DFT results

GGA-PBEsol run on RhSn2 (space group Fm-3m) finished: conventional cell volume (12 atoms) = 252.4 Å³
r²SCAN run on SnAsN3 (space group P21) finished: conventional cell volume = 151.9 Å³, number of formula units Z = 2
r²SCAN run on ZrTiN2 (space group R-3m) finished: conventional cell volume (hexagonal axes) = 129.8 Å³, number of formula units Z = 3
r²SCAN run on Os3Be17 (space group Im-3) finished: conventional cell volume = 1448 Å³, number of atoms in the cell = 160, volume per atom = 9.050 Å³
r2SCAN+rVV10 run on Tl2Pd3S4 (space group Fmmm) finished: conventional cell volume (Z = 4) = 784.4 Å³
GGA-PBEsol run on PdPt3S4 (space group Fmmm) finished: conventional cell volume = 586.4 Å³, number of formula units Z = 4
PET-OMAD-S (machine-learned potential) run on PtCuAl (space group Imm2) finished: conventional cell volume = 80.17 Å³, number of formula units Z = 2, volume per atom = 13.36 Å³
MACE-MPA-0 (machine-learned potential) run on BaCaCu8As4 (space group C2/m) finished: conventional cell volume = 507.3 Å³, number of atoms in the cell = 28